1. Co1 Pd2 Pt1 [R3m]: PBEsol a 2.703 angstrom, cell parameter along the c axis 26.19 angstrom, mass density 14.03 g/cc, average nearest-neighbour interatomic distance 2.607 angstrom, average distance from Pt to its 12 nearest neighbors 2.700 angstrom
2. Ca5 Pb3 Zn1 [P63/mcm]: PET-OMAD-S (machine-learned potential) lowest optical-branch frequency at the BZ center (negative for an imaginary mode) -27.69 cm⁻¹
3. Ca2 Ge1 Pd2 [Fdd2]: r2SCAN formation enthalpy -0.82 eV atom⁻¹
4. F5 Fe3 O1 [C2/m]: r2SCAN+U shear modulus 42.6 GPa, Young's modulus 114 GPa, Poisson's ratio (μ) 0.34, mass density 4.37 g/cc, bulk modulus 120 GPa, universal elastic anisotropy index 1.6